Formula	Symmetry	Case	Theory	Remark	Result
massicot (plumbous oxide)	-	missing Pb atom (v_Pb)	HSE06 hybrid DFT	-	transition level above valence band (0/-2) 0.87 eV; transition level below conduction band (0/-2) 2.08 eV
Pt2CoGa	P4/mmm, no. 123	-	r2SCAN meta-GGA	-	states at Fermi level with spin-orbit coupling 0.28 per eV per atom
CoNiAl6	R3m, no. 160	-	EAM (force field)	-	elastic constant C44 28.82 GPa; Poisson's ratio (Hill average) 0.312; longitudinal speed of sound in a polycrystal 5.379 km/s; transverse speed of sound in a polycrystal 2.811 km/s; elastic Debye temperature 376.9 K
Eu2BN2Br	R-3m, no. 166	-	r2SCAN meta-GGA	-	mean electron mass 0.54 m_e
carborundum	-	Au diffusing interstitially, 4H, singly positive	RPA+ on HSE06's orbitals	r2SCAN's value in the smaller cell, where this and the later corrections are taken, differs from the larger cell's by 0.27 eV; this method missed its lab check	migration barrier (within the (0 0 1) plane) 0.80 eV
Lu2Ti4O11	C2/c	Ti on Lu's site	r²SCAN with HSE06 band edges	further charges may be stable	emission width at 300 K (hole capture at charge 0) 0.63 eV
PdPt7Si4	I-42m, no. 121	-	MACE-MPA-0 (machine-learned potential)	-	bulk modulus 185 GPa
Pb2AuI7	P-1, no. 2	-	HSE06+SOC	-	undoped Seebeck coefficient (best conducting, 600 K) -715 μV/K; undoped Seebeck coefficient (best conducting, 900 K) -534 μV/K; undoped Seebeck coefficient (second, 600 K) 746 μV/K; undoped Seebeck coefficient (second, 900 K) 561 μV/K; undoped Seebeck coefficient (third, 600 K) 841 μV/K; undoped Seebeck coefficient (third, 900 K) 695 μV/K
R-3m CdCN2(01-12) on P4/nmm PrOCl(001)	-	-	r²SCAN+rVV10	-	work of separation 0.30 J/m²; shortest distance across 2.94 Å; interface dipole 0.09 eV
CaLa2ZrO6	R3, no. 146	cell parameters taken from SrLa2ZrO6	DFT (PBEsol)	-	lowest optical phonon at the zone centre (negative if imaginary) 109.1 cm⁻¹; mean electronic relative permittivity 4.463; long-wavelength refractive index (mean over directions) 2.113; birefringence (extraordinary less ordinary index) -0.052
HfPt2Zn	I4/mmm	-	r2SCAN meta-GGA	-	mean interband ε2 from 800 to 2500 nm 37
LiLaO2	R-3m, no. 166	-	RPA@r²SCAN	doubtful: it includes the strain energy of another functional's geometry	energy of formation -2.78 eV/atom
Th2CBr3	C2/m, no. 12	-	r²SCAN+rVV10 shifted to the HSE06 gap	-	calculated onset above band gap 0.52 eV; onset of direct absorption at 10 per μm 1.43 eV; direct absorption at 589 nm 13 per μm; efficiency of an ideal solar cell 0.5 μm thick by direct absorption 4.1 %
ZrWMoS6	Cm, no. 8	2D sheet, 2L	r²SCAN+D3(BJ)	-	cleavage energy 0.45 J/m2
RbInS2	C2/c, no. 15	-	DFT (PBEsol)	-	energy of formation -0.97 eV/atom
Sr3GeO5	P4/ncc, no. 130	Sr interstitial (Sr_i)	r²SCAN with HSE06 band edges	further charges may be stable	zero phonon line (hole capture at charge 0) 2.99 eV; relaxation energy (hole capture at charge 0) 1.33 eV; emission peak if radiative (hole capture at charge 0) 1.65 eV; emission width at 300 K (hole capture at charge 0) 0.71 eV
hexagonal Zr(0001) deposited on body-centered cubic Mo(110)	-	-	r²SCAN+rVV10	-	work of separation 4.55 J/m²; shortest distance across 2.64 Å; contact potential -0.24 eV
Na2Pd3Pb2	R-3m, no. 166	-	r2SCAN meta-GGA	-	energy of formation -0.30 eV/atom
Ce2NHCl2	Ibam, no. 72	-	r2SCAN meta-GGA	-	cohesive energy 4.98 eV/atom; density 5.25 g/cm³
CaZr2TeO8	Cmmm, no. 65	-	r2SCAN meta-GGA	-	elastic constant (C44) 61.1 GPa; elastic constant (C55) 92.2 GPa; elastic constant (C66) 41.0 GPa
Y2Mn3RuSi4	P-4m2	-	DFT (PBEsol)	-	elastic constant C13 100.5 GPa; elastic constant C33 246.2 GPa; elastic constant C44 97.39 GPa; largest spin moment on one atom 2.364 μB; Poisson's ratio (Hill average) 0.270; longitudinal speed of sound in a polycrystal 6.573 km/s
ZrCuGeP	P4/nmm	-	r2SCAN meta-GGA	-	states at the Fermi level 0.12 per eV per atom
L12 VPd3	-	Y-on-vanadium substitution (Y_V), 1/8 substitution	PBEsol+DMFT	-	largest lasting moment of a d shell in the paramagnet 1.847 μB; largest instantaneous moment of a d shell 2.500 μB
TiP2Se6	R3	-	r²SCAN+rVV10	-	energy of formation -0.51 eV/atom
RbCuFe(PO4)2	P2_1/c, no. 14	-	r²SCAN+U	-	mean spins with what they induce (Cu) 1 μB; mean spins with what they induce (Fe) 5 μB
Mg3Hf5	Pmm2, no. 25	-	r2SCAN meta-GGA	-	electrons per atom (filled shells, Hf 5d) 3.2; band centre from the Fermi level (filled shells, Hf 5d) -1.63 eV
Sr6Bi2AsN	P2_1/c, no. 14	-	r²SCAN+rVV10	-	elastic constant (C11) 60.2 GPa; elastic constant (C12) 31.1 GPa; elastic constant (C13) 26.4 GPa; elastic constant (C22) 57.8 GPa; elastic constant (C23) 21.8 GPa; elastic constant (C33) 76.5 GPa
R-3m KYS2(10-14) on Cmcm InPO4(112)	-	-	r²SCAN+rVV10 with HSE06 band edges	-	valence offset (film less substrate) 2.01 eV; conduction offset (film less substrate) 0.735 eV
(10-2)-oriented thallous dihydrogen phosphate surface	P2_1/c, no. 14	outermost layer a half layer of Tl2H, subsurface O, from the bulk band edges	HSE06 hybrid DFT	-	surface ionization energy 6.64 eV
Ti3Si4C7	R3m, no. 160	ε_biax = +2.4% in the (0001) plane	HSE06 hybrid DFT	-	calculated band gap 1.65 eV
Sr3Si2As4	C2/c, no. 15	missing Sr atom (v_Sr), 4e (0, 0.06, 0.25)	r²SCAN+rVV10 with HSE06 band edges	further charges may be stable	zero phonon line (electron capture at charge +1) 1.33 eV; relaxation energy (electron capture at charge +1) 0.14 eV; emission peak if radiative (electron capture at charge +1) 1.19 eV; emission width at 300 K (electron capture at charge +1) 0.20 eV
Sc2RhGa2	C2/m, no. 12	-	r2SCAN meta-GGA	-	colour CIELAB (L*) 77; colour CIELAB (a*) 4; colour CIELAB (b*) 6; colour CIELAB (C*) 7